Calculated properties

According to r2SCAN, SrGa2Si2 in I4/mmm has a mean net atomic charge of Sr from Bader analysis of 1.39 e, a mean net atomic charge of Ga from Bader analysis of -0.15 e and a mean net atomic charge of Si from Bader analysis of -0.55 e.
According to r²SCAN+rVV10, triclinic C12H18Br2N2O2 in P-1 has a mean net atomic charge of C from Bader analysis of 0.21 e, a mean net atomic charge of H from Bader analysis of 0.23 e, a mean net atomic charge of O from Bader analysis of -1.24 e, a mean net atomic charge of N from Bader analysis of -1.34 e and a mean net atomic charge of Br from Bader analysis of -0.74 e.
At the r2SCAN level, tetragonal Fe2Y in I41/amd shows a mean net atomic charge of Y from Bader analysis of 1.39 e and a mean net atomic charge of Fe from Bader analysis of -0.69 e.
At the r2SCAN level, hexagonal Zn2Ir3Mg3B in P-62m shows a mean net atomic charge of Mg from Bader analysis of 1.62 e, a mean net atomic charge of Ir from Bader analysis of -1.36 e, a mean net atomic charge of Zn from Bader analysis of -0.43 e and a mean net atomic charge of B from Bader analysis of 0.05 e.